Q: What does r2SCAN give for a neutral O-site vacancy in monoclinic Cu2Nb8O21 (C2/m) (8j, frac. coords. 0.23 0.32 0.89, μ_O at the O-rich limit)?
A: The formation energy without structural relaxation is 4.90 eV and the total magnetic moment change ΔM is 0.0 μB.